{"formula": "SnCl3", "sg": "C2/m", "xc": "DFT (LDA)", "cell volume [Å³]": 491.5, "number of atoms in the cell": 16, "volume per atom [Å³]": 30.72}
{"formula": "Au2CdSiSe2Te2", "sg": "C2", "xc": "AM05", "unit-cell volume [Å³]": 425.3, "number of atoms in the cell": 16}
{"formula": "Ag2Nb3AsS6", "sg": "Amm2", "xc": "DFT (r2SCAN)", "cell volume [Å³]": 462.0, "number of formula units Z": 2}
{"formula": "WInAl2", "sg": "I4/mmm", "xc": "DFT (LDA)", "volume of the unit cell (Z = 2) [Å³]": 129.7}
{"formula": "Ti3Cu4", "sg": "I4/mmm", "xc": "DFT (r2SCAN)", "conventional cell volume (14 atoms) [Å³]": 192.5}
{"formula": "Sc3SbTe3", "sg": "P21/m", "xc": "DFT (r2SCAN)", "unit cell volume [Å³]": 410.5, "number of formula units Z": 2}
{"formula": "InI", "sg": "Cmcm", "xc": "PET-OMat-S (machine-learned potential)", "unit-cell volume (Z = 4) [Å³]": 312.5}
{"formula": "W2Si", "sg": "Ibam", "xc": "AM05", "conventional cell volume (12 atoms) [Å³]": 169.9}
{"formula": "Mn4BC", "sg": "P4/mbm", "xc": "DFT (PBEsol)", "cell volume V (Z = 4) [Å³]": 200.5}
{"formula": "MgCd4S3Te2", "sg": "R3m", "xc": "PET-OMat-S (machine-learned potential)", "unit cell volume (hexagonal axes) [Å³]": 888.3, "number of formula units Z": 3, "volume per atom [Å³]": 29.61}
{"formula": "HfV2C2", "sg": "R-3m", "xc": "MACE-MPA-0 (machine-learned potential)", "volume of the conventional unit cell (hexagonal axes, 15 atoms) [Å³]": 173.9}
{"formula": "C3Ge2Si", "sg": "P3m1", "xc": "DFT (LDA)", "unit cell volume [Å³]": 65.88, "number of atoms in the cell": 6}
{"formula": "Sr3Zr2O7", "sg": "I4/mmm", "xc": "r2SCANh", "unit cell volume (Z = 2) [Å³]": 356.6, "volume per atom [Å³]": 14.86}
{"formula": "hexagonal diamond silicon", "xc": "DFT (r2SCAN)", "volume of the conventional unit cell [Å³]": 80.46, "number of atoms in the cell": 4, "volume per atom [Å³]": 20.12}
{"formula": "Ca2CoRu3B4", "sg": "P-4m2", "xc": "DFT (r2SCAN)", "unit cell volume (10 atoms) [Å³]": 148.3}
{"formula": "D022 tantalum trialuminide", "xc": "rev-vdW-DF2", "cell volume (8 atoms) [Å³]": 126.4}
{"formula": "Ag2SiTe3", "sg": "Cc", "xc": "hybrid DFT (HSE06)", "unit cell volume [Å³]": 733.2, "number of formula units Z": 4}
{"formula": "Pb4Hg2S5Se", "sg": "P3m1", "xc": "DFT (PBEsol)", "volume of the conventional unit cell [Å³]": 378.5, "number of atoms in the cell": 12}
{"formula": "MgCdGe2P4", "sg": "I-4", "xc": "r2SCAN+rVV10", "cell volume [Å³]": 352.5, "number of formula units Z": 2}
{"formula": "Ca5Pb3", "sg": "P63/mcm", "xc": "PET-OMat-S (machine-learned potential)", "volume of the conventional unit cell [Å³]": 541.1, "number of formula units Z": 2}
{"formula": "tetragonal NaNbO3", "sg": "P4/mbm", "xc": "DFT (PBE)", "cell volume [Å³]": 122.4, "number of formula units Z": 2, "volume per atom [Å³]": 12.24}
{"formula": "Y2AuPd", "sg": "Fm-3m", "xc": "PET-MAD-S 1.6 (machine-learned potential)", "conventional cell volume (Z = 4) [Å³]": 356.9, "volume per atom [Å³]": 22.31}
{"formula": "Ag6Cu3Al2Sn4", "sg": "C2/m", "xc": "r2SCAN+D3(BJ)", "cell volume (Z = 2) [Å³]": 558.6}
{"formula": "CsRbAu2", "sg": "I41/amd", "xc": "DFT (PBE)", "unit cell volume [Å³]": 773.1, "number of formula units Z": 4, "volume per atom [Å³]": 48.32}